| formula | space group | system | method | remark | result |
|---|---|---|---|---|---|
| ErNbSi | P4/nmm | - | r²SCAN+DMFT at 600 K with a fixed double counting, paramagnetic | 4f levels left out; 4f moments left out | band gap of the paramagnetic state from DMFT 0.0 eV; DMFT quasiparticle mass enhancement m*/mb 1.03; DMFT Sommerfeld coefficient per mole of formula units 9.0 mJ/(mol K²); largest instantaneous local magnetic moment along one axis from DMFT 1.71 Bohr magnetons; largest long-lived local moment of the paramagnet along a single axis from dynamical mean-field theory 0.07 Bohr magnetons |
| La5Mg4Cu | P4/mmm | - | r²SCAN | - | density of states at the Fermi energy 0.92 per eV per atom |
| Ge29Sb24Se37Te10 glass | - | - | r²SCAN | a learned potential made the glass | εs 27.417 |
| CrFe2AlC | P4/mmm | - | r²SCAN | - | Im ε_inter at ħω = 0.5 eV 40; Im ε_inter at ħω = 0.75 eV 37; Im ε_inter at ħω = 1 eV 26; Im ε_inter at ħω = 1.25 eV 24; Im ε_inter at ħω = 1.5 eV 21; Im ε_inter at ħω = 2 eV 17 |
| Zr2Pt9Sb | P4/mmm | - | r²SCAN | - | plasma frequency 2.20 eV; r.m.s. Fermi speed 3.20 ×10⁵ m/s; product of resistivity and mean free path 34.5 ×10⁻¹⁶ Ω m²; smallest intraband plasma frequency 1.44 eV; maximum plasma frequency 2.50 eV; ρλ product along the best axis 26.8 ×10⁻¹⁶ Ω m² |
| BaCo(PO4)2 | C2/m | neutral Co vacancy, Co-rich | r²SCAN+U | - | variation of the total magnetic moment 3 Bohr magnetons |
| BiAuSe2 | R-3m | - | r²SCAN+rVV10 shifted to the HSE06 gap | - | refractive index extrapolated to infinite wavelength 3.16; ε∞ 10.0; refractive index at a wavelength of 589 nm 3.95; Δn (long-wavelength limit) 0.213; birefringence at a wavelength of 589 nm 0.144; photon energy at which the direct absorption coefficient reaches 1 μm⁻¹ 2.00 eV |
| ordered Mg0.375Cd0.375Zn0.25Se | P-4 | Sb_Cd (site 2 of 2), 1 of 6 replaced | optB88-vdW | doubtful | total magnetization of the cell 0.333 Bohr magnetons; highest spin moment of any atom 0.080 Bohr magnetons |
| ordered ZnSn0.5Ge0.5P2 | I-4 | - | strained cells' levels (r²SCAN, without spin-orbit coupling) | - | conduction-band deformation potential 3.4 eV |
| SrCuSb | P63/mmc | Mg on Cu's site, in the growth that favours it most | r²SCAN+rVV10 with HSE06 band edges | - | defect formation energy of the +1 charge state for EF at the valence band edge 1.07 eV; defect formation energy of the 0 charge state for EF at the valence band edge 1.44 eV |
| SrGa2As2O | P6_3mc | - | r²SCANh | - | calculated band gap Eg 1.99 eV |
| Cs3LaSb2O6 | P-3m1 | - | r²SCAN | - | ΔE_hull 0.0 meV/atom; cohesive energy 4.47 eV atom⁻¹; density 5.16 g/cm3; formation energy with SOC -2.126 eV atom⁻¹ |
| InAl5P3Sb3 | P3m1 | +1.6% (0001) biaxial strain, out-of-plane dimension fixed | rSCAN | - | electronic density of states near the Fermi level (within about 0.4 eV) 0.032 states/eV per atom |
| LaRhGa | P4/nmm | - | r²SCAN | - | La 5d orbital occupancy per atom 2.1; occupied La 5d band center relative to the Fermi level -1.96 eV; La 4f orbital occupancy per atom 0.2; occupied La 4f band center relative to the Fermi level -1.77 eV; Rh 4d orbital occupancy per atom 8.3; occupied Rh 4d band center relative to the Fermi level -2.65 eV |
| Zr2Ga3 | Fdd2 | - | r²SCAN | - | density 7.25 g/cm3; energy relative to the most stable decomposition products -3 meV/atom; cohesive energy 4.67 eV atom⁻¹; total DOS at the Fermi energy 0.46 per eV per atom |
| PuICl2 | Cmcm | - | r²SCAN+rVV10 | - | electron effective mass along a 4.2 m_e; me*[010] 7.8 m_e; electron effective mass along [001] 25 m_e |